Simulation summary

At the PBE level, CaNiH3 [Pm-3m] (compare: mixture) shows a DFT-PBE energy gap Eg of 0.00 eV. According to PBE, RhLi₇ [Pmna] (compare: mixture) has a DFT-PBE energy gap Eg of 0.00 eV. At the PBE level, Fe₄KSe₄ [Amm2] (compare: mixture) shows a DFT-PBE energy gap Eg of 0.00 eV.